DFT results

tetragonal SiO$_2$ (I4/mcm), neutral Si self-interstitial (Si$_{\mathrm{i}}$), calculated in a cell of 24 atoms by LDA => calculated largest gap near E$_F$ 2.231 eV, calculated E$_{LUMO}$ − E$_{HOMO}$ 1.960 eV; vs measured: undoped SiO2 (amorphous, fused silica): band gap = 9.0 eV (298 K)
Sr3AsF3 (Pm-3m), element: Sr by a learned potential, harmonic, on a structure that the potential relaxed and DFT didn't => wavenumber of the lowest-lying q = 0 optical phonon computed with an ML potential (negative for an unstable mode) -133 cm-1, maximum phonon frequency at Γ from a machine-learned interatomic potential (no NAC) 259 cm-1, lowest vibrational wavenumber among modes that double the unit cell (machine-learned force field, negative when imaginary) -131 cm-1, largest imaginary phonon frequency from a machine-learning potential (given as negative, 0 if none) -133 cm-1, phonon ω$_{max}$ (MLIP) 303 cm-1
rhombohedral Ge$_5$Te$_4$S (R3m) by r2SCAN+D4 => mass per unit volume 5.68 g/cm^3
orthorhombic PrZn$_2$ (Imma) by r2SCAN => mass per unit volume 7.04 g/cm^3, energy above the lowest-energy combination of other phases -44 meV atom⁻¹, density of states at the Fermi level 0.78 per eV per atom
alpha-PbO (P4/nmm), 2D sheet, layer number N = 1 by rev-vdW-DF2 => cleaving energy 0.28 J m-2
tetragonal Sc$_4$Se$_4$S (I4/m) by r2SCAN, for the best-conducting or the mean polarisation (remark: above a zero of ε1 at 1.40 eV that is too damped to count) => first plasmon energy E$_p$ (best-conducting or mean polarisation) 10.46 eV
Ca2Cu(AsO4)2·2H2O (P21/c) by r2SCAN (remark: the magnetic order is undecided) => largest atom-resolved magnetic moment 0.72 μB, μ_0M_s 0.06 T, E(lowest non-FM order) − E(FM) 0.0 meV per magnetic atom
Ag11Sb (Cmcm), (110) surface by r2SCAN => work function Φ 4.19 eV
GaAs–AlAs alloy (40% AlAs) doped with Mg to 10^18.3 cm⁻³ and grown at 850 °C at anion share 0.42 by VASP (PBEsol with hybrid band edges) => decimal logarithm of the hole number density per cubic centimetre 18.16, acceptor level E$_A$ 0.0353 eV, log₁₀ of the charge carried by compensating defects in e per cm³ 16.44, solute supersaturation Δμ -0.0783 eV
tetragonal Zn$_2$SeTe (P$\bar{4}$m2), ε$_{biax}$ = -1.2% in the (001) plane by PBE => V/N 26.1 A^3/atom
cubic NiGaSi (F$\bar{4}$3m) by a learned potential, harmonic, on a structure that the potential relaxed and DFT didn't => wavenumber of the lowest-lying q = 0 optical phonon computed with an ML potential (negative for an unstable mode) 222 cm-1, maximum phonon frequency at Γ from a machine-learned interatomic potential (no NAC) 284 cm-1, lowest vibrational wavenumber among modes that double the unit cell (machine-learned force field, negative when imaginary) 87 cm-1, largest imaginary phonon frequency from a machine-learning potential (given as negative, 0 if none) 0 cm-1, phonon ω$_{max}$ (MLIP) 315 cm-1, first moment of the normalised phonon DOS from a machine-learned potential 216 cm-1
tetragonal ThRh$_2$B$_2$ (I4/mmm) by r2SCAN => total magnetic moment per atom 0.00 μB per atom
tetragonal SrPd$_2$Bi$_2$ (P4/nmm), wavelength: 633, thickness: 10 by PBE => smallest principal value of ħω_p 2.51 eV, reflectance R at λ = 633 nm 44 %, plasmonic quality factor −ε$_1$/ε$_2$ at 633 nm 0.35, lightness L* 68, CIE a* 3, b* (yellowness/blueness) -4
monoclinic Cu$_2$InAlO$_4$ (C2/m) by PBEsol (remark: doubtful) => direction-averaged optical dielectric constant 5.493, direction-averaged n(0) 2.344
Ca–O pair in Al$_{27}$Ga$_9$N$_{36}$ by VASP (PBE+U) => trap energy measured from the top of the valence band 0.5738 eV, common logarithm of the hole capture coefficient C$_h$ -8.01 cm³/s, radiative electron capture coefficient 1.02 10⁻¹³ cm³/s
tetragonal ThPd$_2$Be$_2$ (I4/mmm) by PBEsol => total magnetic moment per atom 0.00 μB per atom
Li6Au7Al16 (Fm-3m), wavelength: 633, thickness: 10 by PBEsol => red-green coordinate a* minus yellow-blue coordinate b* 4
monoclinic WMoS$_4$ (C2/m), 2D sheet, N = 3 layers by PBE+D3(BJ) => cleaving energy 0.57 J m-2
ZrCuSi (Pnma) by r2SCAN => mass per unit volume 6.56 g/cm^3, energy above the lowest-energy combination of other phases -33 meV atom⁻¹, cohesive energy 5.46 eV per atom, density of states at the Fermi level 0.39 per eV per atom
Yb6Ni3Al7O24 (I-43d), double counting: following, kelvin: 1200 by PBEsol+DMFT at 1200 K with no 4f levels on trivalent Yb => magnetic-ion character at the poorer band edge in DMFT, set to 0 if gapless or if a wide band determines the gap 47 %
cubic Fe$_3$Rh$_5$ (Im$\bar{3}$m) by r2SCAN => largest atom-resolved magnetic moment 3.48 μB, μ_0M_s 1.62 T, absolute spin polarisation at the Fermi level 64 %, E(lowest non-FM order) − E(FM) 41 meV per magnetic atom
tetragonal BeCO$_3$ (P4$_1$22) by DD-r2SCANH => calculated VBM–CBM gap 10.98 eV
rhombohedral KAg$_2$F$_2$ (R$\bar{3}$m) by r2SCAN => ΔE$_f$ -1.58 eV per atom
Na3Li3Al2F12 (Ia-3d) by r2SCAN => ε$_∞$ 1.84, lowest zone-center optical phonon frequency 74 cm-1, wavenumber of the highest vibrational mode at the Brillouin zone center with TO–LO splitting 706 cm-1